Calculated properties

With DFT (r2SCAN), we obtain for Ta2CSi (Pmn21) a density of states N(E) averaged over approximately EF ± 0.2 eV of 0.300 states/eV per atom. Calculations on TaTiSi3C5 (Cm, #8) (+2% [001] uniaxial strain) with DFT (r2SCAN) yield a density of states N(E) averaged over approximately EF ± 0.2 eV of 0.156 states/eV per atom, a strain-induced change in total energy of 5.149 meV per atom and a uniaxial stress (+ tensile, − compressive) of 7.224 GPa. Calculations on LaYAuGe (Amm2, #38) with optB88-vdW yield a density of states N(E) averaged over approximately EF ± 0.2 eV of 0.717 states/eV per atom and an average band velocity magnitude at EF of 2.742 10⁵ m/s. With hybrid DFT (HSE06), we obtain for PtNi2Ge4 (R-3m) (-1.2% biaxial strain in the (0001) plane) a density of states N(E) averaged over approximately EF ± 0.2 eV of 0.254 states/eV per atom, a strain-induced change in total energy of 4.073 meV per atom and an average of the two in-plane principal stresses (tension taken as positive) of -3.639 GPa. With r²SCAN+SOC, we obtain for ScInZr2N4 (Cmmm, #65) a density of states N(E) averaged over approximately EF ± 0.2 eV of 0.234 states/eV per atom. Calculations on Sc3Ru2Cu (P4/mmm) (on the lattice of Ti3Ru2Cu) with rev-vdW-DF2 yield a density of states N(E) averaged over approximately EF ± 0.2 eV of 0.549 states/eV per atom. Calculations on Cu2Tl2STe3 (C2, #5) with optB88-vdW yield a density of states N(E) averaged over approximately EF ± 0.2 eV of 0.169 states/eV per atom. Calculations on BaPd2Sn2 (C2/m, #12) (+2.4% [100] uniaxial strain) with hybrid DFT (HSE06) yield a density of states N(E) averaged over approximately EF ± 0.2 eV of 0.462 states/eV per atom, a strain-induced change in total energy of 2.499 meV per atom and a uniaxial stress (+ tensile, − compressive) of 1.112 GPa.